We ran LDA on pyrite FeS2 (Pa-3) and found that its conventional cell volume (12 atoms) is 148.6 Å³.
We ran vdW-DF3-opt2 on CaScCu2Ge2 (P-3m1) and found that its conventional cell volume (Z = 1) is 107.0 Å³.
We ran r2SCAN on Ba2H5Ir (P4/nmm) and found that its unit cell volume is 261.9 Å³, its number of formula units Z is 2 and its volume per atom is 16.37 Å³.
We ran r2SCAN on hafnium oxide (HfO2) (P42/nmc) and found that its cell volume V (6 atoms) is 66.56 Å³.
We ran r2SCAN on IMgSbSr (P3m1) and found that its unit cell volume (Z = 1) is 147.5 Å³ and its volume per atom is 36.88 Å³.
When MgSe2Zn (P63mc) is calculated with PBE, the conventional cell volume is 201.6 Å³, the number of formula units Z is 2 and the volume per atom is 25.20 Å³.
We ran PBEsol on Bi4O4S3 (Amm2) and found that its volume of the conventional unit cell (Z = 2) is 402.7 Å³ and its volume per atom is 18.31 Å³.
We ran CHGNet 0.3.0 (machine-learned potential) on Ag2Al9Cu4 (C2/m) and found that its unit cell volume is 455.5 Å³ and its number of atoms in the cell is 30.
When W2IrCu (Pmm2) is calculated with PBE, the unit cell volume (Z = 1) is 58.71 Å³ and the volume per atom is 14.68 Å³.
We ran PBEsol on AlLa2O6Sc (R-3) and found that its unit cell volume (hexagonal axes) is 357.1 Å³ and its number of formula units Z is 3.
We ran r2SCAN on Sn2SiGe5C2 (Cm) and found that its unit cell volume (20 atoms) is 392.1 Å³.
When InScSr2Te4 (P2/m) is calculated with PBEsol, the unit cell volume is 257.0 Å³ and the number of formula units Z is 1.
We ran HSE06 on GaIn2Zr (I4/mmm) and found that its volume of the unit cell (8 atoms) is 164.8 Å³.
When AlCoMnTa (F-43m) is calculated with PBE, the volume of the conventional unit cell (16 atoms) is 209.6 Å³ and the volume per atom is 13.10 Å³.
We ran rVV10 on C20H8S2 (P21/c) and found that its unit-cell volume is 629.4 Å³ and its number of formula units Z is 2.
We ran r2SCAN+rVV10 on Ra3Te2Se (P-3m1) and found that its volume of the unit cell (Z = 1) is 265.6 Å³ and its volume per atom is 44.27 Å³.
We ran PBEsol on Cu2Li3Zr3 (P-62m) and found that its volume of the unit cell (8 atoms) is 144.5 Å³ and its volume per atom is 18.06 Å³.
When MoTiV2 (F-43m) is calculated with r2SCAN, the cell volume is 232.9 Å³ and the number of atoms in the cell is 16.
When Cl5Ga3O (P-1) is calculated with r2SCAN+rVV10, the unit cell volume (18 atoms) is 474.7 Å³.
We ran r2SCAN+rVV10 on Ba2SrS3 (Immm) and found that its unit cell volume is 370.1 Å³, its number of formula units Z is 2 and its volume per atom is 30.84 Å³.
We ran PET-OMat-S+D3(BJ) (machine-learned potential) on carbon disulfide (CS2) (Pnma) and found that its unit cell volume is 310.9 Å³ and its number of atoms in the cell is 12.
We ran PBE+D3(BJ) on Re4S3Se2Te3 (P3m1) and found that its cell volume V is 238.0 Å³ and its number of formula units Z is 1.
We ran HSEsol on vacancy-ordered double perovskite rubidium hexabromostannate and found that its unit-cell volume (Z = 4) is 1204 Å³ and its volume per atom is 33.44 Å³.
We ran r2SCAN+D4 on AsOSSbSe (P21/c) and found that its cell volume V (Z = 4) is 470.2 Å³ and its volume per atom is 23.51 Å³.